Formula	Symmetry	Functional	Remark	Mixing energy relative to MnNi4 and MnCo4 in the I4/m structure [meV/atom]
Co3MnNi	Cm	DFT (LDA)	doubtful: it includes the strain energy of another functional's geometry	5.765